Computed values

Compound, Space group, Case, Functional, Remark, Result
MgPdAs, I4/mmm, -, PBEsol, -, heat of formation -0.61 eV/atom
La2Fe2O5S2, C2/m, -, r2SCAN, -, mean atomic spin moment of iron including its induced spin density 5 μB
La4RhO7, C2/m, -, r2SCAN, -, atomic volume 15.5 Å³ per atom
NaAgF2, C2/m, "(100)-oriented surface, 10.9 Å slab", PBEsol, -, E_vac − E_CBM 3.82 eV
a-Ge0.5Ta0.5O1.37N0.59/4H-SiC heterojunction, -, -, r2SCAN with hybrid band edges, a learned potential made the glass; this method failed a lab check: barrier for electrons, electron tunneling barrier 0.197 eV
Na2U2SiO8F2, I41/amd, valence-band holes, HSE06 + SOC, -, (PF/τ)_max (300 K) 9.0 ×10¹⁰ W/(m K² s); (PF/τ)_max (600 K) 16 ×10¹⁰ W/(m K² s); (PF/τ)_max (900 K) 17 ×10¹⁰ W/(m K² s)
ordered Si1.5Ge0.5C3, Cm, -2.4% uniaxial deformation along [100], PBEsol, -, median ħω of optical transitions 6.812 eV; energy relative to the unstrained structure 10.07 meV per atom; applied uniaxial stress (σ > 0 for tension) -13.75 GPa
beta-As2Te3, -, "V_Te, 6c site (0, 0, 0.22), most favorable growth conditions for this defect", r2SCAN+rVV10 with HSE06 band edges, further charges may be stable, defect formation energy at mid-gap 0.73 eV